DFT results

| crystal | space group | theory | result |
|---|---|---|---|
| Zn2Pd5P | Pbam, orthorhombic | r2SCAN | cell volume 228.2 Å³; number of formula units Z 2; volume per atom 14.26 Å³ |
| IrBa2NaO6 | Fm-3m, cubic | r2SCAN | cell volume (40 atoms) 567.2 Å³ |
| ZnCsCl3 | Pm-3m, cubic | PBEsol | conventional cell volume 121.9 Å³; number of atoms in the cell 5; volume per atom 24.37 Å³ |
| zinc arsenide | Ia-3, cubic | r2SCAN | unit cell volume 1627 Å³; number of formula units Z 16 |
| LiCrGe2O6 | P21/c | HSEsol | volume of the conventional unit cell 422.8 Å³; number of formula units Z 4 |
| In3GaAs2P2 | Pmm2 | rev-vdW-DF2 | cell volume V 211.3 Å³; number of formula units Z 1 |
| SrSn2Ge2 | P-3m1 | r2SCAN | unit-cell volume 140.6 Å³; number of atoms in the cell 5 |
| yttrium pyrogermanate | C2/m, monoclinic | r2SCAN | volume of the unit cell (22 atoms) 311.3 Å³ |